Na1 Nd2 O6 Ru1 (space group P2₁/c), at a temperature of 300 K by DFT (r2SCAN) → phonon frequency at which cumulative κ_lat reaches 50% of the total 48 cm-1, phonon frequency at which cumulative κ_lat reaches 90% of the total 140 cm-1
C₁₂H₁₆Br₂CuN₄O₂ (space group P1̄) by r2SCAN+rVV10 → incompressibility 13 GPa
Ba1 O6 Sn1 W1 (space group P312) by hybrid DFT (HSE06) → lowest ω_opt(Γ) (< 0 if imaginary) 82.73 cm-1
ordered SrCd₂Al₀.₅In₀.₅Si (space group C2), pressure: 1 GPa by OFR2 → density of electronic states g(E) within roughly 0.2 eV on either side of the Fermi level 0.222 states/eV per atom
As1 Cl2 F6 K3 (space group C2/m) by DFT (r2SCAN) → occupation n_3p per K atom 6.0, centre of gravity of the occupied K 3p states with respect to the top of the valence band -11.45 eV, occupation n_4s per As atom 0.6, centre of gravity of the occupied As 4s states with respect to the top of the valence band -10.91 eV, occupation n_4p per As atom 0.9, centre of gravity of the occupied As 4p states with respect to the top of the valence band -7.17 eV
Fe4 Ti1 Y1 (space group F4̄3m) by r2SCAN with spin–orbit coupling → orbital contribution to the Y magnetic moment with spins oriented along the a axis -0.003 μB, orbital contribution to the Ti magnetic moment with spins oriented along the a axis -0.022 μB, orbital contribution to the Fe magnetic moment with spins oriented along the a axis 0.036 μB
alpha-Al2O3 (space group R-3c), Cl on O's site by hybrid DFT (HSE06) (remark: the host may rearrange around Cl_O(-1)) → magnetic moment (q = -1) 0 μB
Cd2 Hg1 Se3 (space group Cc), neutral V_{Cd}, under Cd-rich growth conditions, 4a site at x = 0.5, y = 0.08, z = 0.5 by r2SCAN+rVV10 → total magnetic moment change ΔM 0.0 μB
Zn3TeSe2 (space group Cc), Te on Se's site, site 4a at 0.39 0.25 0.63, in the growth that favours it most by r2SCAN+rVV10 with HSE06 band edges → formation energy (charge 0, Fermi level at VBM) 0.00 eV
Ce1 O1 Se1 (space group P4/nmm) by DFT (r2SCAN) → V/N 18 Å³ per atom
Cu1 Mn3 O4 (space group Fmmm) by DFT (PBEsol) → V/N 11 Å³ per atom
BaAg2SiSe4 (space group I-42m) by r2SCAN+rVV10 → ΔE_f -0.9 eV per atom
Ga2 Ir3 Ta1 (space group P4/mmm) by DFT (r2SCAN) → imaginary part of the interband dielectric function at 3 eV 13, imaginary part of the interband dielectric function at 5 eV 9.9
Al1 Au1 S2 (space group Cc) by DFT (r2SCAN) → electron DOS effective mass 0.43 m_e, electron effective density of states (Nc) at 300 K 7.2e+18 per cm³, energy difference between the first and second conduction bands 0.63 eV, effective mass (holes) 0.47 m_e, valence band DOS mass 0.62 m_e, N_v at 300 K 1.2e+19 per cm³
Ga1 Pu1 Rh1 (space group P6̄2m) by DFT (r2SCAN) → ΔE_f -0.8 eV per atom
Ni2 Sc2 Zn1 (space group C2/c) by DFT (r2SCAN) → stiffness coefficient c44 24.2 GPa, stiffness coefficient c55 41.7 GPa, stiffness coefficient c66 35.7 GPa, stiffness coefficient c15 -17.7 GPa, stiffness coefficient c25 10.4 GPa, stiffness coefficient c35 1.3 GPa
Cu1 Pd2 V1 (space group P4/mmm) by PBEsol+SOC → density of electronic states g(E) within roughly 0.2 eV on either side of the Fermi level 0.860 states/eV per atom
94.2SiO₂–5.8Y₂O₃ glass (mol%) by r2SCAN+rVV10 (remark: a learned potential made the glass) → ρ 2.540 g/cm^3, modulus of elasticity 56.537 GPa, average coordination number of the cations 4.151, average distance between bonded atoms 1.709 angstrom, formation energy per atom (E_form) -3.037 eV per atom
O5 Sb2 V1 (space group Pnma) by r2SCAN+U and PBEsol+U → static dielectric constant 11
Ba2 Mg1 P2 (space group Cmc2₁), at a temperature of 300 K by r2SCAN+rVV10 → phonon frequency at which cumulative κ_lat reaches 50% of the total 44 cm-1, phonon frequency at which cumulative κ_lat reaches 90% of the total 164 cm-1
Al6 Cu3 Ni1 (space group Amm2) by r2SCAN+rVV10 → density of electronic states g(E) within roughly 0.4 eV on either side of the Fermi level 0.359 states/eV per atom
Cs2LiAsI6 (space group Fm-3m) by r2SCAN+rVV10 shifted to the HSE06 gap → α_direct at λ = 589 nm 0.00 per μm, η_max of an ideal 0.5 μm thick solar cell (direct transitions only) 10.6 %
Bi₂Se₃ (0001) [R3̄m] covered by BaWO₄ (101) [I4₁/a], fit 2 by r2SCAN+rVV10 → separation work 0.271 J m⁻², shortest interfacial contact distance 3.12 angstrom, interface dipole barrier -0.463 eV
Ba1 Ga1 Ru1 Zn2 (space group P4/mmm) by DFT (r2SCAN) → occupation n_4s per Ga atom 1.5, DOS-weighted average of E − E_F over occupied Ga 4s states -5.87 eV, occupation n_4p per Ga atom 2.6, DOS-weighted average of E − E_F over occupied Ga 4p states -2.06 eV